First-principles data

With DD-RSH-CAM, we obtain for Li incorporated on the Mg sublattice in HfMg2O4 (space group C2/m) (remark: further charges may be stable) an acceptor ionization energy (0/-) of 2.31 eV and an acceptor level (0/-) below Ec of 5.12 eV.

With DD-RSH-CAM, we obtain for the S vacancy in tin disulfide (SnS2) (space group R-3m) (direct coordinates 0 0 0.14, Wyckoff symbol 6c) (remark: further charges may be stable) a double donor level (2+/+) above Ev of 1.46 eV, a double donor level (2+/+) below Ec of 1.19 eV, a donor level (+/0) above Ev of 1.59 eV and a donor ionization energy (+/0) of 1.06 eV.

With r2SCAN with HSE06 band edges, we obtain for the O vacancy in WLu6O12 (space group R-3) (site (0.03, 0.22, 0.4), multiplicity 18, Wyckoff letter f) (remark: further charges may be stable) a double donor level (2+/+) above Ev of 3.23 eV and a double donor level (2+/+) below Ec of 1.08 eV.

With DD-RSH-CAM, we obtain for Ni incorporated on the Li sublattice in spodumene (AlLiSi2O6) a transition level (3+/+) above Ev of 0.63 eV, a transition level (3+/+) below Ec of 9.34 eV, a donor level (+/0) above Ev of 7.28 eV and a donor ionization energy (+/0) of 2.69 eV.

Calculations on an interstitial Cl atom in a-O-Ge (33.3 at.% Ge, balance O) (site-to-site average) with r²SCAN (remark: the same calculation in HSE06 failed its lab check; a learned potential made the glass) yield a donor level (+/0) above Ev of 1.14 eV, an acceptor ionization energy (0/-) of 1.34 eV and a transition level (+/-) above Ev of 1.24 eV.

With r2SCAN with HSE06 band edges, we obtain for the O vacancy in titanite-type AlCaSiO4F (site (0.2, 0.43, 0.91), multiplicity 8, Wyckoff letter f) (remark: further charges may be stable) a transition level (2+/0) above Ev of 3.88 eV and a transition level (2+/0) below Ec of 3.38 eV.

With r2SCAN with HSE06 band edges, we obtain for Li incorporated on the Ca sublattice in Ga4CaBaO8 (space group Imm2) a donor level (+/0) above Ev of 1.20 eV, a donor ionization energy (+/0) of 3.73 eV, an acceptor ionization energy (0/-) of 1.35 eV and an acceptor level (0/-) below Ec of 3.58 eV.

With HSE06, we obtain for Li incorporated on the Ca sublattice in post-titanite CaGe2O5 (remark: further charges may be stable) an acceptor ionization energy (0/-) of 1.10 eV and an acceptor level (0/-) below Ec of 3.77 eV.

Calculations on P incorporated on the Ga site in a-O-Ga (40 at.% Ga, balance O) (site-to-site average) with r²SCAN (remark: the same calculation in HSE06 failed its lab check; a learned potential made the glass; only 2 of 6 sites gave a value) yield a double donor level (2+/+) above Ev of 2.91 eV and a donor level (+/0) above Ev of 1.58 eV.

Calculations on Ge incorporated on the Y sublattice in cubic yttrium oxide with r²SCAN yield a transition level (+/-) above Ev of 2.92 eV.

With r2SCAN+rVV10 with HSE06 band edges, we obtain for V on Mg's site in Mg2In2Se5 (space group P-3m1) a double donor level (2+/+) above Ev of 0.22 eV, a double donor level (2+/+) below Ec of 1.22 eV, a donor level (+/0) above Ev of 1.02 eV and a donor ionization energy (+/0) of 0.43 eV.

Calculations on the Cd vacancy in brannerite-type cadmium metavanadate (space group C2/m) with r2SCAN with HSE06 band edges yield a triple donor level (3+/2+) above Ev of 0.76 eV, a triple donor level (3+/2+) below Ec of 2.93 eV, a transition level (2+/2-) above Ev of 1.42 eV and a transition level (2+/2-) below Ec of 2.27 eV.